Calculated properties

formula  space group  system  method  remark  volume [Å³/atom]
Mo₄ZnAlC₂  P6̄m2  -  r2SCAN meta-GGA  -  13
LaCu₂AsP  Fmm2  -  r2SCAN meta-GGA  -  18
La₆Sb₃Se₂S  C2/m  ε_[010] = +3%, uniaxial  TM  -  31
PdAgO2  Pmmm  -2% biaxial strain in the (001) plane  HSE06 hybrid DFT  -  13
BaIn₂GaGe  Imm2  -  r2SCAN meta-GGA  -  27
SrPbGeS₄  P2₁/m  -  r2SCAN+rVV10  -  25
Zr2TiSi6  C222  -  r2SCAN meta-GGA  -  16
Pt₅IrGe₂Si  Amm2  -  SevenNet-0 (machine-learned potential)  doubtful: it relaxed to a cell whose proportions differ from the given one's by over 8%  16
YGe₃  Cmcm  +0.8% equibiaxial strain in (010)  DFT (PBEsol)  -  20
In₂AlSb₃  Cmcm  -  DFT (PBEsol)  -  25
ordered Cs₁.₅Rb₀.₅KSb  P3m1  -  DFT (PBEsol)  -  48
Hf₃SnO₈  I4̄2m  +2.4% equibiaxial strain in (001)  r2SCAN meta-GGA  -  12